formula & space group & functional & remark & result \\
\hline
SrPt$_{2}$Zn$_{3}$ & #12 & DFT (PBEsol) & - & conventional cell volume 459.3 Å³; number of formula units Z 4; volume per atom 19.14 Å³ \\
Sc2Mn4Al3C3 & C2/c & r2SCAN meta-GGA & - & conventional cell volume (Z = 4) 600.5 Å³; volume per atom 12.51 Å³ \\
SrZn4Si3 & P4/mmm & optB88-vdW & - & conventional cell volume 148.6 Å³; number of formula units Z 1; volume per atom 18.57 Å³ \\
BaPdZnAl & #160 & r2SCAN meta-GGA & - & conventional cell volume (hexagonal axes, 12 atoms) 298.7 Å³ \\
Mg$_{4}$LaIn$_{3}$ & #123 & r2SCAN+SOC & - & conventional cell volume 210.3 Å³; number of atoms in the cell 8; volume per atom 26.29 Å³ \\
Y$_{3}$Mg$_{3}$Zn$_{8}$ & #71 & r2SCAN meta-GGA & - & conventional cell volume (Z = 2) 535.6 Å³ \\
L21 FeCo$_{2}$Ge & - & DFT (PBEsol) & - & conventional cell volume 180.2 Å³; number of formula units Z 4 \\
Tm$_{11}$Sb$_{2}$Te$_{20}$ & #10 & r2SCAN meta-GGA & - & conventional cell volume (33 atoms) 1124 Å³; volume per atom 34.06 Å³ \\
TiNi$_{3}$Al$_{8}$ & #21 & EAM (force field) & doubtful: it relaxed to a cell whose proportions differ from the given one's by over 8% & conventional cell volume (Z = 2) 399.8 Å³; volume per atom 16.66 Å³ \\
HgTi(BO$_{3}$)$_{2}$ & #148 & r2SCAN meta-GGA & - & conventional cell volume (hexagonal axes) 312.9 Å³; number of formula units Z 3 \\
Li$_{3}$NbO$_{4}$ & #164 & r2SCAN meta-GGA & - & conventional cell volume (Z = 2) 188.6 Å³ \\
InPd$_2$Pr & Fm$\bar{3}$m & SevenNet-l3i5 (machine-learned potential) & - & conventional cell volume 340.1 Å³; number of atoms in the cell 16; volume per atom 21.25 Å³ \\
α-Sn & #227 & PBEsol+D3(BJ) & - & conventional cell volume 268.7 Å³; number of atoms in the cell 8 \\
NiAlAsSe & P3m1 & r2SCAN+rVV10 & - & conventional cell volume (Z = 3) 214.9 Å³; volume per atom 17.91 Å³ \\
MgAu$_{2}$O$_{4}$ & #15 & r2SCAN meta-GGA & - & conventional cell volume (Z = 4) 334.0 Å³ \\
TiCuAl$_{2}$ & #160 & PET-OMat-S (machine-learned potential) & - & conventional cell volume (hexagonal axes) 183.7 Å³; number of atoms in the cell 12 \\
Li$_{2}$Mn$_{2}$Br$_{7}$ & #12 & r2SCAN+U+rVV10 & - & conventional cell volume 644.8 Å³; number of formula units Z 2 \\
Gd$_{4}$N$_{2}$Se$_{3}$ & #12 & DFT (PBE) & - & conventional cell volume (Z = 2) 428.2 Å³ \\
ZnGaGeN3 & C222 & r2SCAN meta-GGA & - & conventional cell volume (Z = 4) 271.4 Å³ \\
HgCr$_{2}$O$_{4}$ & #141 & DFT (PBEsol) & - & conventional cell volume 321.3 Å³; number of formula units Z 4 \\
Bi2S2Te & C2/m & HSE06+D3(BJ) & - & conventional cell volume (Z = 2) 271.9 Å³ \\
Li$_{2}$GeSSe$_{2}$ & #44 & HSEsol & - & conventional cell volume 259.2 Å³; number of formula units Z 2; volume per atom 21.60 Å³ \\
CBrAs & #160 & HSE06+D3 & - & conventional cell volume (hexagonal axes, Z = 3) 303.9 Å³ \\
beta-PbF$_{2}$ & - & r2SCAN+rVV10 & - & conventional cell volume (Z = 4) 205.1 Å³ \\